DFT results

1. β-calcium tetraborate, at a temperature of 600 K: r²SCAN lattice thermal conductivity 5.2 W/(m K), isotopically pure lattice thermal conductivity 5.4 W/(m K), lattice thermal conductivity in 100 nm grains 4.7 W/(m K), lattice thermal diffusivity 1.3 mm²/s, isochoric heat capacity 4.08 MJ/(m³ K), heat capacity weighted anharmonic linewidth percent of frequency 2.2